{"compound": "MgNbFeIr", "space_group": "F-43m, #216", "method": "r2SCAN", "cohesive energy with spin-orbit coupling [eV/atom]": 5.01}
{"compound": "TiVIrAl", "space_group": "F-43m", "method": "r2SCAN", "cohesive energy with spin-orbit coupling [eV/atom]": 5.68}
{"compound": "RbTaN2", "space_group": "I-42d, #122", "method": "r2SCAN", "cohesive energy with spin-orbit coupling [eV/atom]": 5.56}